crystal; symmetry; system; theory; remark; result
hexagonal chromium(I) hydride; -; -; optB88-vdW; -; spin moment of Cr 0.00 μB
2H-tungsten telluride; -; +0.75% uniaxial strain along [11-20]; rev-vdW-DF2; -; volume 25.6 Å³/atom
ZrRu3Ga2; #164; -; r²SCAN; -; states at the Fermi level 0.59 per eV per atom
Cd3BiClI2; Pm; -; EV93; -; calculated band gap 0.35 eV
CsCl-type TiCo; -; +6.75% shear strain between [001] and [110]; r2SCAN+SOC; -; "density of states within about 0.2 eV of the Fermi level 0.622 states/eV per atom; largest spin moment on one atom 1.351 μB; largest orbital moment on one atom, in size 0.038 μB"
K4ZnW3O12; #2; -; HSE; -; calculated band gap 6.13 eV
interface of InAs with AlAs, strained to In0.9625Ga0.0375P (001); -; -; HSE06+SOC; -; "electron barrier from the first layer into the second 0.791 eV; hole barrier from the first layer into the second 0.557 eV; calculated first layer's gap 0.317 eV; calculated second layer's gap 1.67 eV"
Co2Si/Si(001) Schottky junction; -; -; r2SCAN with HSE06 band edges; -; "electron barrier 0.54 eV; hole barrier 0.58 eV"
Sr3InAlSi2; Imm2; -; OFR2; doubtful: it includes the strain energy of another functional's geometry; formation energy -0.48 eV/atom
CdBe4Te5; I-4m2; at 300 K; r2SCAN+rVV10; -; "lattice thermal conductivity within one 100 nm grain (a) 8.0 W/(m K); lattice thermal conductivity within one 100 nm grain (b) 8.0 W/(m K); lattice thermal conductivity within one 100 nm grain (c) 1.8 W/(m K)"
rock-salt CaS; Fm-3m; (100) surface; r2SCAN+rVV10; -; surface ionization energy 5.08 eV
Ti2CoCu; #225; -; r2SCAN+SOC; -; "orbital moments (spins along a, Ti) -0.008 μB; orbital moments (spins along a, Co) 0.048 μB; orbital moments (spins along a, Cu) 0.005 μB"
V5Fe6Ga; #71; -; r²SCAN; -; volume 12.6 Å³/atom
amorphous Se89Ge6As5; -; -; r2SCAN+rVV10; a learned potential made the glass; "density 4.249 g/cm³; Young's modulus 12.5 GPa; mean coordination 2.17; mean bond length 2.375 Å; formation energy 0.0255 eV/atom"
La2Rh2Au; P4/mbm; -; r²SCAN; -; "interband ε2 (0.5 eV) 38; interband ε2 (0.75 eV) 28; interband ε2 (1 eV) 32; interband ε2 (1.25 eV) 29; interband ε2 (1.5 eV) 29; interband ε2 (2 eV) 25"
Sr6MgSi2; #71; -; r²SCAN; -; formation energy -0.26 eV/atom
C16H16N2; #9; -; r2SCAN+rVV10; -; "mean Bader basin volume (C) 10.6 Å³; mean Bader basin volume (H) 6.6 Å³; mean Bader basin volume (N) 12.5 Å³"
BaSr3Pt; I4mm; -; r2SCAN+rVV10; -; "plasma frequency 1.45 eV; rms Fermi velocity 2.34 ×10⁵ m/s; resistivity times mean free path 61.6 ×10⁻¹⁶ Ω m²; lowest plasma frequency 1.37 eV; highest plasma frequency 1.60 eV; resistivity times mean free path along best axis 49.4 ×10⁻¹⁶ Ω m²"
TiNb3Ir4; #123; -; r²SCAN; -; "absorption of a small sphere in water (400 to 700 nm) 7.8 μm²/μm³; absorption of a small sphere in water (700 to 1350 nm) 5.6 μm²/μm³"
CuAuIn2S4; #42; vacant sulfur site, site 8c at 0 0.25 0.1; r2SCAN with HSE06 band edges; further charges may be stable; "transition level above valence band (+2/0) 0.65 eV; transition level below conduction band (+2/0) 1.10 eV"
Sc3Rh4CoC2; P4/mbm; -; GGA-PBE; -; formation energy -0.44 eV/atom
Pb4CdS5; I4/m; (001) surface, 8.8 Å film; HSE; -; surface energy 0.21 J/m2
Ti5GeSb2; I4/mcm; -; r²SCAN; -; "field gradient Vzz (Ge) 10.5 ×10²¹ V/m²; field gradient's asymmetry (Ge) 0.00; quadrupole coupling size (Ge) 49.6 MHz; highest NQR line (Ge) 8.26 MHz; field gradient Vzz (Sb) 13.2 ×10²¹ V/m²; field gradient's asymmetry (Sb) 0.71"
CaMgSe2; #166; -; r²SCAN; -; magnetic moment 0.00 μB/atom
NiAs2O6; #162; -; r2SCAN+U and HSE06; -; "electronic permittivity 3.84; ionic permittivity 5.89; refractive index 1.96; birefringence 0.141; reflectance below the gap 0.105; electronic polarisability 10.2 Å³ per formula unit"
Ba2Sc2O5; Ima2; -; r2SCANh; -; magnetic moment 0.00 μB/atom
Mg4PdPt2; #166; -; r²SCAN; -; "interband ε2 (0.5 eV) 35; interband ε2 (0.75 eV) 60; interband ε2 (1 eV) 60; interband ε2 (1.25 eV) 35; interband ε2 (1.5 eV) 20; interband ε2 (2 eV) 14"
MgSc2GeO6; R-3; -; r²SCAN; -; formation energy -3.01 eV/atom
CuSbSe3; #36; -; r2SCAN+rVV10; -; "plasma frequency 2.32 eV; rms Fermi velocity 2.62 ×10⁵ m/s; resistivity times mean free path 26.2 ×10⁻¹⁶ Ω m²; lowest plasma frequency 1.53 eV; highest plasma frequency 2.70 eV; resistivity times mean free path along best axis 20.4 ×10⁻¹⁶ Ω m²"
CaPdBi2; #129; -; r2SCAN+rVV10; -; "absorption of a small sphere in water (400 to 700 nm) 30 μm²/μm³; absorption of a small sphere in water (700 to 1350 nm) 3.9 μm²/μm³"
NiSi/AlGaN2(000-1) Schottky junction; -; -; r²SCAN; -; interface energy 1.35 J/m²
interface of ZnxCd1−xS (x = 0.6875) with Ge, strained to GaAs (110); -; -; HSE06+SOC; -; "hole barrier from the first layer into the second -2.007 eV; calculated first layer's gap 2.573 eV; calculated second layer's gap 0.711 eV"